Computed values

PET-OMat-S (machine-learned potential) predicts that Al₂In₂NAs₃ [Pmm2] has a unit cell volume of 178.7 Å³ and a number of formula units Z of 1. GGA-PBEsol predicts that NbW4RuC6 [P-6m2] has a cell volume (Z = 1) of 124.0 Å³ and a volume per atom of 10.33 Å³. MACE-MPA-0 (machine-learned potential) gives ordered GaP₀.₅As₀.₅ [Pmc2₁] a cell volume (8 atoms) of 178.5 Å³. HSEsol gives KSnSb [P63mc] a cell volume V of 213.5 Å³, a number of atoms in the cell of 6 and a volume per atom of 35.59 Å³.